Simulation summary

Q: What does G₀W₀@r²SCAN give for TlAc3O6 [Cmc21]?
A: The least direct gap by G0W0 from r2SCAN is 3.46 eV and the excess of the least direct gap over the band gap by G0W0 from r2SCAN is 0.09 eV.